DFT results

Crystal; Symmetry; Theory; Remark; Result
orthorhombic Ba3O8; No. 69; r2SCAN meta-GGA; -; net moment 0.00 μB/formula unit
orthorhombic CuCaO2Br; No. 17; r2SCANh; -; magnetic moment per formula unit 0.00 μB
TbBr; R-3m; r2SCAN+rVV10; 4f moments left out; total spin moment per formula unit 0.00 μB
orthorhombic VNbK2O6; No. 44; r2SCAN meta-GGA; -; total spin moment 0.00 μB per formula unit
orthorhombic Cu2SiS3; No. 44; r2SCAN meta-GGA; -; total spin moment 0.00 μB/formula unit
tetragonal CuMgSb; No. 120; r2SCAN+rVV10; -; magnetic moment per formula unit 0.00 μB
tetragonal Cu2MnMgN; No. 123; TM; -; total spin moment per formula unit 0.00 μB
reidite (ZrSiO4); I41/a; DFT (PBE); -; total spin moment per formula unit 0.00 μB